- Y2FeMoO6 (space group P2_1/c): r²SCAN+U calculated density 5.93 g/cm³, E_compound − E_competing phases 29 meV/atom